First-principles data

SnSi$_{3}$C$_{4}$ [P$\bar{4}$3m, cubic] was studied in MACE-MPA-0 (machine-learned potential), where its volume of the unit cell equals 94.13 Å³ and its number of formula units Z equals 1.
CoPtAsI [P3m1, trigonal] was studied in SevenNet-0 (machine-learned potential), where its volume of the unit cell (4 atoms) equals 78.52 Å³.
Within HSE, Sc$_{4}$Sb$_{2}$PSe [P4/mmm, tetragonal] is found to have a volume of the unit cell of 179.2 Å³ and a number of formula units Z of 1.
HfZrN$_{2}$ [P4/mmm, tetragonal] was studied in SevenNet-l3i5 (machine-learned potential), where its volume of the unit cell equals 47.84 Å³ and its number of atoms in the cell equals 4.
Li$_{9}$Si$_{4}$ [P6$_{3}$/mmc, hexagonal] was studied in MACE-MPA-0 (machine-learned potential), where its volume of the unit cell (26 atoms) equals 396.0 Å³.
Within PET-OMat-S (machine-learned potential), Fe$_{5}$Ga$_{3}$ [Cmmm, orthorhombic] (remark: doubtful: it relaxed to a cell whose proportions differ from the given one's by over 8%) is found to have a volume of the unit cell of 198.1 Å³ and a number of formula units Z of 2.
Within r2SCAN+rVV10, S3Br [P-1] is found to have a volume of the unit cell of 208.0 Å³ and a number of formula units Z of 2.
Pb$_{2}$Cd$_{3}$S$_{4}$Se [R3m, rhombohedral] was studied in GGA-PBEsol, where its volume of the unit cell (hexagonal axes) equals 866.2 Å³ and its number of atoms in the cell equals 30.
Within GGA-PBEsol, Y$_{2}$SbTe [C2/m, monoclinic] is found to have a volume of the unit cell (8 atoms) of 227.6 Å³.
ZrGe$_{3}$ [Cmcm, orthorhombic] was studied in r²SCAN, where its volume of the unit cell (Z = 4) equals 294.7 Å³ and its volume per atom equals 18.42 Å³.
Au2Al [P21/m] was studied in N12, where its volume of the unit cell equals 100.8 Å³ and its number of formula units Z equals 2.
Within MS2, Nb$_{2}$IrZn [P4/mmm, tetragonal] is found to have a volume of the unit cell (Z = 1) of 62.77 Å³.